With HSE06, we obtain for N at the O position (N_O) in anatase titanium(IV) oxide [I41/amd] (remark: the host may rearrange around N_O(+7); N_O(+7) may not be converged) a metastable (7+/6+) charge transition level above the VBM of 1.90 eV and a metastable (7+/6+) charge transition level below the CBM of 1.74 eV.
With r2SCAN, we obtain for the (0001) rhombohedral Ga5Sr6N surface [R-3c] (top layer 3 Sr, then Ga) a vacuum work function of 2.92 eV.
Calculations on BaSrSn [Pnma] with r2SCAN yield an rms atomic displacement of barium per Cartesian direction at 0 K of 0.046 Å, an rms atomic displacement of strontium per Cartesian direction at 0 K of 0.054 Å and an rms atomic displacement of tin per Cartesian direction at 0 K of 0.047 Å.
With r2SCAN, we obtain for tetragonal MoY2SiO8 [I-4] a static dielectric constant κ of 15.5.
Calculations on orthorhombic In4IrNiSc2 [Amm2] with r2SCAN yield a volume per atom of 19.7 A^3/atom.
Calculations on trigonal CrSrKCl6 [P-31c] with r2SCAN+U+rVV10 yield a chlorine electric field gradient (Vzz) of 11.5 ×10²¹ V/m², a Cl-site field-gradient asymmetry parameter of 0.33, a modulus of the chlorine nuclear quadrupole coupling e²Qq/h of 22.7 MHz and a highest Cl NQR frequency of 11.6 MHz.
With r2SCAN, we obtain for CaY2Ag2Al7 [R-3m] a B0 of 84 GPa.
Calculations on Cs(O2)2Cl [I4/mmm] with r2SCAN yield a theoretical density of 2.53 g/cc, a formation energy ΔEcp relative to the most competing phases of 41 meV per atom and a cohesive energy per atom of 2.95 eV/atom. As measured, Cs(O2)2Cl (orthorhombic, Pnma) has a density of 3.327 g/cm³ (277 K).
Calculations on La3AgIn2 [P4/mmm] with r2SCAN yield an interband contribution to ε2 at 3 eV of 9.0 and an interband contribution to ε2 at 5 eV of 6.3.
Calculations on hexagonal SnLaMg [P63/mmc] with r2SCAN yield a product of resistivity and electron mean free path along the c direction of 13.51 10⁻¹⁶ Ω m².
Calculations on Lu4Al2O9 [P21/c] with r2SCAN yield a shear modulus of 75.8 GPa, a Young's modulus E of 195 GPa, a Poisson's ratio σ of 0.29, a theoretical density of 7.70 g/cc, a modulus of hydrostatic compression of 151 GPa and an elastic anisotropy (universal index) of 0.05.
With r2SCAN+rVV10, we obtain for La4Si2TeS [R-3m] a volume per atom of 30.1 A^3/atom.